Calculated properties

| Formula | Symmetry | Theory | Result |
|---|---|---|---|
| Cu2Al3 | P-3m1 | DFT (r2SCAN) | unit cell volume 72.68 Å³; number of formula units Z 1 |
| Co1 Cu2 Ni2 | No. 44 | MACE-MPA-0 (machine-learned potential) | unit-cell volume (10 atoms) 113.3 Å³ |
| Mn2MoGe | Fm-3m | DFT (PBEsol) | cell volume V 195.2 Å³; number of formula units Z 4; volume per atom 12.20 Å³ |
| Ca1 La1 Ni10 | No. 47 | DFT (r2SCAN) | cell volume V 164.3 Å³; number of atoms in the cell 12; volume per atom 13.69 Å³ |
| Bi17 In6 Lu1 O36 | No. 1 | r²SCANh | unit-cell volume 977.4 Å³; number of formula units Z 1 |
| Co1 Ni6 W1 | No. 69 | PET-OMat-S (machine-learned potential) | cell volume V (Z = 4) 362.4 Å³ |
| Cr2 Ge1 Sn3 | No. 38 | DFT (r2SCAN) | cell volume V 209.0 Å³; number of atoms in the cell 12; volume per atom 17.42 Å³ |
| rock-salt TbN | - | hybrid DFT (HSE06) | volume of the unit cell (Z = 4) 119.2 Å³ |
| Sr3STe2 | I4/mmm | PET-MAD-S 1.6 (machine-learned potential) | unit cell volume 410.1 Å³; number of atoms in the cell 12 |
| Cu4 Nb1 Pt1 | No. 216 | hybrid DFT (HSE06) | unit cell volume (24 atoms) 311.5 Å³; volume per atom 12.98 Å³ |
| Ni6 P1 Ti1 | No. 123 | DFT (PBEsol) | unit cell volume (Z = 1) 85.88 Å³ |
| MgMnF4 | Cmmm | PET-OMat-S (machine-learned potential) | volume of the unit cell (12 atoms) 151.0 Å³; volume per atom 12.58 Å³ |
| Ti | No. 191 | PET-MAD-S 1.6 (machine-learned potential) | conventional cell volume 51.37 Å³; number of atoms in the cell 3; volume per atom 17.12 Å³ |
| HgZn7S6Se2 | P3m1 | PBEsol+D3(BJ) | unit cell volume 319.2 Å³; number of atoms in the cell 16 |
| Ga4 Sr3 Zn7 | No. 12 | DFT (r2SCAN) | volume of the conventional unit cell 562.2 Å³; number of formula units Z 2; volume per atom 20.08 Å³ |
| TbPt2B | P6222 | DFT (PBE) | unit cell volume 199.1 Å³; number of formula units Z 3 |
| LiBeAs | P63/mmc | DFT (r2SCAN) | unit-cell volume (Z = 2) 78.02 Å³ |
| Hf1 O6 Sr2 Ti1 | No. 87 | DFT (PBE) | cell volume V 261.5 Å³; number of formula units Z 2 |
| GaAl3As3Sb | Amm2 | MACE-MPA-0 (machine-learned potential) | volume of the conventional unit cell (16 atoms) 399.0 Å³ |
| Bi2Os2O7 | Fd-3m | DFT (PBEsol) | unit-cell volume 1096 Å³; number of atoms in the cell 88 |
| B1 O4 W1 | No. 141 | r²SCAN+U | unit cell volume (24 atoms) 213.4 Å³ |
| Ba2HfZrPd4 | P4/mmm | DFT (r2SCAN) | conventional cell volume 184.6 Å³; number of atoms in the cell 8 |
| pyrite PtN2 | - | DFT (r2SCAN) | volume of the conventional unit cell (12 atoms) 112.0 Å³ |
| Ag1 Ca1 Pt4 | No. 216 | DFT (PBEsol) | conventional cell volume 419.3 Å³; number of formula units Z 4 |
| C3 Pb3 Si2 | No. 42 | PET-MAD-S 1.6 (machine-learned potential) | volume of the conventional unit cell (32 atoms) 642.7 Å³ |
| SrInO2(NO2) | Pmmn | DFT (r2SCAN) | cell volume V 182.1 Å³; number of atoms in the cell 14 |
| B1 Re3 | No. 63 | MS2 | unit cell volume 194.4 Å³; number of formula units Z 4 |
| LuAuSi | P63/mmc | DFT (PBEsol) | cell volume V (Z = 2) 114.6 Å³ |
| Bi1 I4 Tl1 | No. 15 | r²SCAN+rVV10 | unit cell volume (24 atoms) 1060 Å³ |
| Ti2Ag | I4/mmm | DFT-LDA | conventional cell volume 96.07 Å³; number of formula units Z 2 |
| ZrSe2Br2 | C2/m | HSE06+D3 | unit cell volume 568.2 Å³; number of formula units Z 4 |
| MgCd2S3 | P-3m1 | DFT-LDA | unit cell volume 112.9 Å³; number of formula units Z 1 |